DFT results

MnTi₃V₂(PO₄)₆ in R3 / r2SCAN+U and HSE06 / frequency of the strongest IR mode: 911 cm-1 / maximum IR mode intensity: 6851 km/mol / total infrared absorption intensity: 46141 km/mol / max. polar LO freq.: 1287 cm-1
GdCdSn₂ intermetallic in P4/mmm / r²SCAN / spectral width of the indefinite-permittivity range: 0.00 eV / average interband contribution to Im(ε) in the 800–2500 nm range: 53